DFT results

compound, space group, functional, result
trigonal Ca3Zn2Ga, P-3m1, r²SCAN, unit cell volume (Z = 2) 292.6 Å³
tetragonal BiF5, I4/m, r2SCAN+rVV10, unit cell volume 168.8 Å³; number of formula units Z 2
Pd3Zn, Pm-3m, GGA-PBEsol, conventional cell volume (Z = 1) 56.83 Å³; volume per atom 14.21 Å³
monoclinic TiSi2, P2_1/m, MACE-MPA-0 (machine-learned potential), unit-cell volume (Z = 2) 85.84 Å³
orthorhombic ordered Ba0.25Ca0.75O, Cmmm, HSE, unit-cell volume (16 atoms) 251.3 Å³; volume per atom 15.71 Å³
IrV2O7, P21/m, r2SCAN+rVV10, cell volume V (Z = 2) 223.2 Å³
Sc6GeS5, C2/m, r²SCAN, cell volume V 438.2 Å³; number of formula units Z 2
Nb2SnS6, C2/m, r2SCAN+rVV10, conventional cell volume 383.7 Å³; number of atoms in the cell 18
C20H12N2O4Pb, P-1, r2SCAN+rVV10, volume of the unit cell (78 atoms) 829.9 Å³; volume per atom 10.64 Å³
Tc5Si3, I4/mcm, r²SCAN, cell volume V 425.0 Å³; number of formula units Z 4
CaPb2MgTe2O12, I41md, r2SCAN+rVV10, cell volume V (Z = 4) 905.0 Å³
rhombohedral Zn3In2Se6, R3, MACE-MPA-0 (machine-learned potential), unit-cell volume (hexagonal axes) 883.9 Å³; number of formula units Z 3
CrB-type NbB, -, GGA-PBE, cell volume (8 atoms) 91.76 Å³
orthorhombic Ag3Cu2F7, Cmmm, r²SCAN, unit-cell volume 304.1 Å³; number of formula units Z 2
Sn5Ge3Pb4, P3m1, MACE-MPA-0 (machine-learned potential), unit-cell volume (12 atoms) 411.2 Å³
cubic CoSnF6, Fm-3m, r2SCAN+rVV10, unit cell volume (Z = 4) 500.8 Å³; volume per atom 15.65 Å³
hexagonal CsZnP, P6_3/mmc, r2SCAN+rVV10, unit cell volume (6 atoms) 166.4 Å³; volume per atom 27.74 Å³
orthorhombic Ga2GeO5, Cmcm, r²SCAN, unit cell volume 342.1 Å³; number of atoms in the cell 32
triclinic SiGeTe2I2, P-1, r2SCAN+D3(BJ), unit cell volume 434.9 Å³; number of atoms in the cell 12; volume per atom 36.24 Å³
YNiSb, F-43m, DFT-LDA, volume of the unit cell (Z = 4) 238.3 Å³
Mn2Fe2O5, Cmcm, r²SCAN, volume of the unit cell 364.0 Å³; number of atoms in the cell 36
tetragonal TiMo5Si4, P4/mmm, HSEsol, conventional cell volume 139.8 Å³; number of atoms in the cell 10; volume per atom 13.98 Å³
Mg3Al, P63/mmc, r²SCAN, unit cell volume 163.6 Å³; number of atoms in the cell 8
orthorhombic TaNb2W2, Cmcm, GGA-PBEsol, volume of the conventional unit cell (Z = 4) 333.6 Å³
trigonal TaMo2SnSe4S4, P3m1, PBE+D3(BJ), conventional cell volume 239.3 Å³; number of atoms in the cell 12
MgZn5O6, P31m, PET-MAD-S 1.6+D3(BJ) (machine-learned potential), unit cell volume 140.2 Å³; number of atoms in the cell 12
tetragonal Ba4Bi2S, I4/mmm, SG4, volume of the unit cell (Z = 2) 603.3 Å³
monoclinic AgSbS, C2/m, PET-OMat-S (machine-learned potential), volume of the unit cell (Z = 4) 305.4 Å³
LaCu2Sn2, P4/nmm, r²SCAN, unit cell volume 214.8 Å³; number of formula units Z 2; volume per atom 21.48 Å³
monoclinic LiSr3OsO6, C2, r²SCAN, unit cell volume (22 atoms) 341.7 Å³; volume per atom 15.53 Å³
AsF4, P1, r2SCAN+D3(BJ), volume of the unit cell (Z = 2) 136.2 Å³
cubic MgTaRuIr, F-43m, GGA-PBEsol, unit cell volume 239.7 Å³; number of formula units Z 4